With r²SCAN, we obtain for hexagonal TiTaB<sub>4</sub> (P6/mmm) a density of 8.56 g/cm³, a signed distance to the hull of all other phases (positive above) of 11 meV atom⁻¹, a cohesive energy per atom of 7.14 eV atom⁻¹ and a density of states at the Fermi level of 0.22 per eV per atom.
With r²SCAN+rVV10, we obtain for ZnAlON (Pca21) a density of 4.64 g/cm³, a signed distance to the hull of all other phases (positive above) of 9 meV atom⁻¹ and a cohesive energy per atom of 4.99 eV atom⁻¹.
Calculations on tetragonal Ca<sub>2</sub>AuZn<sub>4</sub>Si<sub>3</sub> (P-4m2) with r²SCAN yield a density of 5.72 g/cm³.
Calculations on monoclinic Ni<sub>7</sub>Pd<sub>3</sub> (C2/m) with r²SCAN yield a density of 10.1 g/cm³.
With r²SCAN, we obtain for Ca5Ge2Po2 (Cmce) a density of 4.82 g/cm³, a signed distance to the hull of all other phases (positive above) of -22 meV atom⁻¹ and a cohesive energy per atom of 3.66 eV atom⁻¹.
Calculations on amorphous Zn56Sn44 oxide with r²SCAN+rVV10 (remark: a learned potential made the glass) yield a density of 6.14 g/cm³.
Calculations on rhombohedral V<sub>2</sub>CAs<sub>2</sub> (R-3m) with r²SCAN+rVV10 yield a density of 5.92 g/cm³.
With r²SCAN+rVV10, we obtain for amorphous Ge14Sb14As8Te64 (remark: a learned potential made the glass) a density of 5.59 g/cm³.
With r²SCAN, we obtain for rhombohedral Cs<sub>2</sub>AgZn<sub>2</sub> (R-3m) a density of 3.96 g/cm³, a signed distance to the hull of all other phases (positive above) of 37 meV atom⁻¹, a cohesive energy per atom of 1.43 eV atom⁻¹ and a density of states at the Fermi level of 0.57 per eV per atom.
Calculations on monoclinic Sr<sub>2</sub>P<sub>2</sub>S<sub>6</sub> (P2<sub>1</sub>/c) with r²SCAN yield a density of 2.94 g/cm³, a signed distance to the hull of all other phases (positive above) of -63 meV atom⁻¹ and a cohesive energy per atom of 4.13 eV atom⁻¹.
With r²SCAN, we obtain for Na8Cu5O10 (Cm) a density of 3.67 g/cm³.
With r²SCAN, we obtain for rhombohedral YCo<sub>3</sub>H<sub>2</sub> (R-3m) a density of 6.90 g/cm³.
With r²SCAN, we obtain for tetragonal V<sub>5</sub>CoSi<sub>2</sub> (P-4m2) a density of 6.257 g/cm³, a mean NN distance of 2.373 Å, a unit-cell parameter a of 4.604 Å, a lattice constant c of 4.631 Å and a mean Co-site bond distance (CN = 14) of 2.682 Å.
With r²SCAN, we obtain for trigonal MoNb<sub>4</sub>CN<sub>4</sub> (P3m1) a density of 8.222 g/cm³, a mean NN distance of 2.202 Å, a unit-cell parameter a of 2.954 Å, a lattice constant c of 14.31 Å and a mean Mo-site bond distance (CN = 6) of 2.180 Å.
Calculations on amorphous Si<sub>0.73</sub>Sc<sub>0.2</sub>Ta<sub>0.07</sub>O<sub>1.94</sub> with a learned potential yield a density of 2.763 g/cm³, an atomic density (N) of 66.835 atoms/nm³ and a mean coordination of the cations of 4.332.
With r²SCAN, we obtain for La2NiPd3Sn4 (P-4m2) a density of 8.44 g/cm³.
Calculations on BiSb2Te3 (P-3m1) with r²SCAN+rVV10 yield a density of 6.92 g/cm³, a signed distance to the hull of all other phases (positive above) of 8 meV atom⁻¹, a cohesive energy per atom of 2.74 eV atom⁻¹ and a density of states at the Fermi level of 0.01 per eV per atom.
Calculations on rhombohedral TlIBr<sub>6</sub> (R-3m) with GGA-PBEsol yield a density of 4.507 g/cm³, a mean NN distance of 2.834 Å, a unit-cell parameter a of 7.217 Å, a lattice constant c of 19.86 Å and a mean radius of the first coordination shell around the bromine site of 2.668 Å.
With r²SCAN+rVV10, we obtain for amorphous Hf31La29Al27Y13 oxide (remark: a learned potential made the glass) a density of 6.345 g/cm³, a Young's modulus E of 102.338 GPa, an average cation coordination of 5.938, a bond length (mean) of 2.202 Å and a ΔE<sub>form</sub> of -3.622 eV atom⁻¹.
Calculations on tetragonal Ti<sub>3</sub>Bi (I4/mmm) with GGA-PBEsol yield a density of 8.04 g/cm³, a signed distance to the hull of all other phases (positive above) of 79 meV atom⁻¹ and a density of states at the Fermi level of 1.29 per eV per atom.
With r²SCAN, we obtain for monoclinic HfZrO<sub>3</sub>S (P2<sub>1</sub>/c) a density of 7.62 g/cm³, a signed distance to the hull of all other phases (positive above) of 52 meV atom⁻¹ and a cohesive energy per atom of 7.17 eV atom⁻¹.
Calculations on rhombohedral Bi<sub>2</sub>Se<sub>2</sub>S (R-3m) with r²SCAN yield a density of 6.91 g/cm³, a signed distance to the hull of all other phases (positive above) of -3 meV atom⁻¹ and a cohesive energy per atom of 2.95 eV atom⁻¹.
Calculations on Y2C2Te (C2/c) with r²SCAN yield a density of 5.41 g/cm³, a signed distance to the hull of all other phases (positive above) of 29 meV atom⁻¹, a cohesive energy per atom of 6.07 eV atom⁻¹ and a density of states at the Fermi level of 0.20 per eV per atom.
Calculations on tetragonal La<sub>4</sub>ScAg<sub>5</sub> (P4/mmm) with r²SCAN yield a density of 7.27 g/cm³.
Calculations on orthorhombic Y<sub>4</sub>O<sub>4</sub>Te<sub>3</sub> (Amm2) with r²SCAN yield a density of 5.96 g/cm³.
Calculations on tetragonal CaZrCo<sub>2</sub> (P4/mmm) with r²SCAN yield a density of 5.734 g/cm³, a mean NN distance of 2.784 Å, a unit-cell parameter a of 3.255 Å, a lattice constant c of 6.812 Å and a mean Co-site bond distance (CN = 13) of 2.985 Å.
Calculations on amorphous Si<sub>0.52</sub>Al<sub>0.28</sub>P<sub>0.2</sub>O<sub>1.96</sub> with r²SCAN+rVV10 (remark: a learned potential made the glass) yield a density of 2.32 g/cm³.
Calculations on hexagonal CoGaTaS<sub>5</sub> (P6<sub>3</sub>mc) with r²SCAN+rVV10 yield a density of 5.42 g/cm³, a signed distance to the hull of all other phases (positive above) of 135 meV atom⁻¹, a cohesive energy per atom of 4.72 eV atom⁻¹ and a density of states at the Fermi level of 0.21 per eV per atom.
With r²SCAN, we obtain for K2RuCl6 (P-3m1) a density of 2.782 g/cm³, a mean NN distance of 2.557 Å, a unit-cell parameter a of 6.800 Å, a lattice constant c of 5.844 Å and a mean radius of the first coordination shell around the chlorine site of 2.334 Å. When K2RuCl6 (Fm-3m) is measured, the density is 2.782 g/cm³.
Calculations on Ti2O3 (Immm) with r²SCAN+U yield a density of 4.23 g/cm³. When Ti2O3 (corundum, R-3c) is measured, the density is 4.49 g/cm³.
Calculations on NaBi3S5 (C2/m) with r²SCAN+rVV10 yield a density of 5.98 g/cm³, a signed distance to the hull of all other phases (positive above) of 6 meV atom⁻¹ and a cohesive energy per atom of 3.33 eV atom⁻¹.
With r²SCAN, we obtain for Ti4Ta2C5 (C2/m) a density of 8.09 g/cm³, a signed distance to the hull of all other phases (positive above) of -25 meV atom⁻¹, a cohesive energy per atom of 7.57 eV atom⁻¹ and a density of states at the Fermi level of 0.32 per eV per atom.